Calculated properties

r²SCAN+U gives rhodium vanadate in C2/m a total magnetic moment per formula unit of 0.00 μB.
r²SCAN+rVV10 predicts that KLiSiF₆ in F-43m has a total spin moment of 0.00 μB/formula unit.
rev-vdW-DF2 gives Ta₄BTe₄ in Pbam a magnetic moment of 0.00 μB per formula unit.
r²SCAN+U gives NaNi(SO₄)F in C2/c a net magnetic moment of 0.00 μB/formula unit.
DFT-r2SCAN gives MgZn₂As₂ in P4₂/nmc a total spin moment of 0.00 μB/formula unit.
DFT-r2SCAN predicts that ZrAsP in P4/nmm has a magnetic moment of 0.00 μB per formula unit.
r²SCAN+rVV10 predicts that C₇H₁₂Cl₃CuNO in P-1 has a magnetic moment of 0.00 μB/formula unit.
HISS predicts that FePt₅ in Cmmm has a net magnetic moment of 6.11 μB per formula unit.
DFT-r2SCAN gives Li6Cu8Zn15 in R-3m a total magnetic moment per formula unit of 0.00 μB.
r²SCAN+rVV10 predicts that Pt2ThSe4 in I41/a has a total spin moment of 0.00 μB/formula unit.
DFT-r2SCAN predicts that NdRh₂As₂ in P4/nmm (remark: 4f moments left out) has a net magnetic moment of 0.00 μB/formula unit.
DFT-PBEsol predicts that MgCu₆O₇ in C2/m (remark: another spin order may be lower) has a magnetic moment of 1.06 μB per formula unit.
DFT-r2SCAN gives Mg₂SnSiN₄ in Pc a magnetic moment of 0.00 μB/formula unit.
r²SCAN+U+rVV10 predicts that K₃MnCl₆ in P2₁/c has a total spin moment of 4.0 μB per formula unit.
r²SCAN+U gives Ni5GeO4(BO3)2 in Pmc21 (remark: the magnetic order is undecided) a magnetic moment of 2.00 μB per formula unit.
PBEsol+SOC predicts that Sr₂CoZnO₂S₂ in P3m1 (remark: other calculations of this phase find no net moment) has a net magnetic moment of 3.00 μB per formula unit.